Simulation summary

[HSE06 with independent particles, at long wavelengths] NbO4Sc (I4_1/a), wavelength: 193: n(0) (HSE06, IPA) = 2.14, static-limit birefringence Δn(0) at the HSE06 independent-particle level = 0.132